| crystal | space group | system | functional | remark | result |
|---|---|---|---|---|---|
| MoMn2C | Pnma | - | DFT (r2SCAN) | - | crystal density 8.31 g/cm³; decomposition energy ΔE<sub>d</sub> (compound minus competing phases) 139 meV atom⁻¹; cohesive energy E<sub>c</sub> 4.88 eV atom⁻¹; N(E<sub>F</sub>) 0.48 per eV per atom |
| ZnSnAs<sub>2</sub>(100)/GaAs(100), lattice match 2 | - | - | r2SCAN+rVV10 with dielectric-dependent hybrid r2SCAN band edges | not checked against measurements | ΔE<sub>v</sub> (ZnSnAs<sub>2</sub> relative to GaAs) 0.14 eV; ΔE<sub>c</sub> (ZnSnAs<sub>2</sub> relative to GaAs) -0.58 eV |
| URhGa5 | P4/mmm | - | PET-OMat-S (machine-learned potential) | - | formation enthalpy -0.44 eV atom⁻¹ |
| Sc<sub>2</sub>BiTe | R3m | neutral C interstitial (C<sub>i</sub>), 28-atom cell, from the pure elements | r2SCAN+SOC | doubtful: it includes the strain energy of another functional's geometry | E<sub>form</sub> 1.34 eV |
| monoclinic Ga<sub>2</sub>O<sub>3</sub> | - | N–Li complex (N<sub>O</sub>–Li<sub>i</sub>) | DFT (r2SCAN) | - | (2+/1+) level relative to the valence band maximum 0.35 eV; (1+/0) level relative to the valence band maximum 1.18 eV |
| Ca3Al2As4 | C2/c | V on Al's site | r2SCAN with HSE06 band edges | - | zero-phonon line for hole capture in charge state -1 1.05 eV; relaxation energy E<sub>rel</sub> (hole capture, initial charge -1) 0.33 eV; average phonon energy for hole capture in charge state -1 26 meV; lower limit of the Huang-Rhys parameter for hole capture at q = -1 12.7; classical hole capture barrier from the configuration coordinate diagram (initial charge -1) 0.39 eV; vertical emission energy for radiative hole capture by the -1 state 0.72 eV |
| Heusler ScCo<sub>2</sub>Sn | - | at 5 GPa | HISS | doubtful | lowest optical phonon frequency at Γ (imaginary shown as negative) 171.1 cm⁻¹ |
| BeCd4Se3Te2 | Imm2 | at 2 GPa | LAK | - | theoretical minimum direct band gap 1.327 eV |
| TaVMo6 | Cmmm | - | DFT (r2SCAN) | - | formation enthalpy -0.10 eV atom⁻¹ |
| MgSc<sub>2</sub>Se<sub>2</sub>S<sub>2</sub> | C2 | - | DFT (r2SCAN) | - | formation enthalpy -1.70 eV atom⁻¹ |
| Mg<sub>2</sub>Pt<sub>3</sub>Zn<sub>4</sub> | C2/m | - | DFT (r2SCAN) | - | formation enthalpy -0.57 eV atom⁻¹ |
| ordered InSb<sub>0.75</sub>As<sub>0.25</sub> | I-42m | - | HSEsol | - | theoretical band gap 0.32 eV |